Crystal  Symmetry  Case  Functional  Remark  Result
RbMoO3(IO3)  Pna21  interstitial O, in equilibrium with the phases into which the crystal would decompose  r2SCAN with HSE06 band edges  -  defect formation energy of the 0 charge state for E_F at the valence band edge 1.58 eV; defect formation energy of the -2 charge state for E_F at the valence band edge 6.15 eV
rhombohedral ZrBaO3  R-3c, no. 167  N replacing O, at the allowed chemical potentials that minimize its formation energy  r2SCAN with HSE06 band edges  further charges may be stable  defect formation energy of the +3 charge state for E_F at the valence band edge -2.34 eV; defect formation energy of the 0 charge state for E_F at the valence band edge 1.89 eV; defect formation energy of the -1 charge state for E_F at the valence band edge 3.82 eV
monoclinic La2SiO5  -  C replacing O, lattice site 4e (0.29, 0.07, 0.37), growth environment where the defect forms most readily  r2SCAN with HSE06 band edges  -  defect formation energy of the +4 charge state for E_F at the valence band edge -7.63 eV; defect formation energy of the +3 charge state for E_F at the valence band edge -5.08 eV; defect formation energy of the +2 charge state for E_F at the valence band edge -2.07 eV; defect formation energy of the +1 charge state for E_F at the valence band edge 1.16 eV; defect formation energy of the -1 charge state for E_F at the valence band edge 7.06 eV; defect formation energy of the -2 charge state for E_F at the valence band edge 10.81 eV
orthorhombic CoSbS3  Pnma, no. 62  Sb-on-Co antisite defect, at the allowed chemical potentials that minimize its formation energy  r2SCAN with HSE06 band edges  further charges may be stable  defect formation energy of the +2 charge state for E_F at the valence band edge -0.40 eV; defect formation energy of the +1 charge state for E_F at the valence band edge 0.20 eV
monoclinic Ba2GeTe2Se2  P21/m, no. 11  F replacing Se, at the allowed chemical potentials that minimize its formation energy  r2SCAN+rVV10 with HSE06 band edges  further charges may be stable  defect formation energy of the +1 charge state for E_F at the valence band edge 0.61 eV; defect formation energy of the -1 charge state for E_F at the valence band edge 2.47 eV
α-Bi2O3  P21/c  interstitial Bi, in the growth that favours it most  r2SCAN with HSE06 band edges  -  defect formation energy of the +3 charge state for E_F at the valence band edge -1.60 eV; defect formation energy of the +1 charge state for E_F at the valence band edge 2.29 eV; defect formation energy of the 0 charge state for E_F at the valence band edge 4.78 eV; defect formation energy of the -1 charge state for E_F at the valence band edge 6.93 eV
monoclinic ScTbRb2Te4  P2/m, no. 10  Zr replacing Tb, at the allowed chemical potentials that minimize its formation energy  r2SCAN+rVV10 with HSE06 band edges  -  defect formation energy of the +1 charge state for E_F at the valence band edge -0.95 eV; defect formation energy of the 0 charge state for E_F at the valence band edge 0.22 eV; defect formation energy of the -1 charge state for E_F at the valence band edge 1.86 eV; defect formation energy of the -2 charge state for E_F at the valence band edge 3.81 eV
rhombohedral Ga3O7P  R3m, no. 160  S replacing O, Wyckoff position 9b at (0.21, 0.79, 0.77), most favourable chemical potential limit for the defect  r2SCAN with HSE06 band edges  further charges may be stable  defect formation energy of the +4 charge state for E_F at the valence band edge -4.25 eV; defect formation energy of the +3 charge state for E_F at the valence band edge -2.71 eV; defect formation energy of the +2 charge state for E_F at the valence band edge -1.99 eV; defect formation energy of the 0 charge state for E_F at the valence band edge 1.50 eV